| formula | symmetry | theory | remark | result |
|---|---|---|---|---|
| 2H-MoSe2 | - | DFT (PBEsol) | - | cell volume V (6 atoms) 121.4 Å³; volume per atom 20.24 Å³ |
| orthorhombic I | - | r2SCAN-L | - | cell volume V 353.4 Å³; number of atoms in the cell 8; volume per atom 44.18 Å³ |
| Sr3Ca5 | R-3m | DFT (PBEsol) | - | volume of the conventional unit cell (hexagonal axes) 1071 Å³; number of atoms in the cell 24; volume per atom 44.61 Å³ |
| tetragonal HgGaTe2 | #140 | r2SCAN meta-GGA | - | unit cell volume 468.9 Å³; number of atoms in the cell 16 |
| tetragonal Hf2MoSi6 | #139 | MACE-MPA-0 (machine-learned potential) | - | volume of the conventional unit cell (Z = 2) 268.4 Å³; volume per atom 14.91 Å³ |
| cubic K3AgO | #221 | HSE06 hybrid DFT | - | cell volume (5 atoms) 152.4 Å³ |
| ilmenite-type ZnSiO3 | R-3 | SevenNet-0 (machine-learned potential) | - | cell volume (hexagonal axes, Z = 6) 280.8 Å³ |
| tetragonal Ta5NbN6 | #139 | DFT (PBEsol) | - | volume of the conventional unit cell (24 atoms) 299.4 Å³; volume per atom 12.47 Å³ |
| monoclinic TiSe3 | #11 | r2SCAN+rVV10 | - | cell volume 174.0 Å³; number of formula units Z 2 |
| rhombohedral Sb2SSe2 | #166 | DFT-LDA | - | cell volume V (hexagonal axes) 377.8 Å³; number of formula units Z 3; volume per atom 25.19 Å³ |
| orthorhombic TaSiC2 | #25 | r2SCAN meta-GGA | - | unit-cell volume 46.32 Å³; number of formula units Z 1 |
| triclinic Sr10Cu5W2Mo3O30 | #2 | r2SCAN+U | - | volume of the unit cell 619.0 Å³; number of formula units Z 1 |
| K2CuBr3 | Pnma | r2SCAN+rVV10 | - | unit cell volume (Z = 4) 693.8 Å³; volume per atom 28.91 Å³ |
| monoclinic MgCd2HgTe4 | #8 | MACE-MPA-0 (machine-learned potential) | - | volume of the unit cell 582.0 Å³; number of atoms in the cell 16; volume per atom 36.38 Å³ |
| rhombohedral HfZr2Ti2N5 | #166 | DFT (PBEsol) | - | cell volume (hexagonal axes) 322.2 Å³; number of atoms in the cell 30; volume per atom 10.74 Å³ |
| tetragonal TiAl | #123 | DFT (PBEsol) | - | cell volume 98.18 Å³; number of formula units Z 3; volume per atom 16.36 Å³ |
| triclinic PdSiBr8 | #2 | r2SCAN+rVV10 | - | unit cell volume (20 atoms) 598.0 Å³; volume per atom 29.90 Å³ |
| monoclinic Mg2Co3CuO6 | #6 | r2SCAN meta-GGA | not the ground state | volume of the unit cell 114.1 Å³; number of formula units Z 1; volume per atom 9.509 Å³ |
| monoclinic BiSnBr2 | #11 | r2SCAN+rVV10 | - | unit-cell volume (16 atoms) 543.2 Å³ |
| cubic Gd6Rh7Ga8Sn8 | #225 | PBE+U | - | unit cell volume 2323 Å³; number of atoms in the cell 116 |
| orthorhombic SeO2 | #26 | r2SCAN+rVV10 | - | cell volume V 186.1 Å³; number of atoms in the cell 12; volume per atom 15.51 Å³ |
| orthorhombic NiAl3 | #63 | DFT (PBE) | - | unit cell volume (16 atoms) 237.1 Å³; volume per atom 14.82 Å³ |
| tetragonal SrCd2Sn2 | #139 | DFT (PBEsol) | - | cell volume V 276.0 Å³; number of formula units Z 2 |
| MgRuGa | Cmcm | WC | - | volume of the unit cell (Z = 4) 189.2 Å³; volume per atom 15.77 Å³ |